crystal & symmetry & case & theory & result \\
\hline
ScAgBaSe₃ & P2₁/m & substitutional nitrogen impurity at the selenium site, Wyckoff position 2e at (0.54, 0.25, 0.36) & HSE06 & (0/-) thermodynamic transition level above the valence band edge 0.03 eV; (0/-) thermodynamic transition level below the conduction band edge 1.39 eV \\
RhPSe & P2₁3 & - & r²SCAN+rVV10 & K0 165 GPa \\
Nb4Fe4Si7 & I4/mmm & - & r²SCAN & atomic volume 13.2 Å³/atom \\
Sn₂Hf & P6₂22 & - & r²SCAN & electrical resistivity at 300 K 19.0 μΩ·cm \\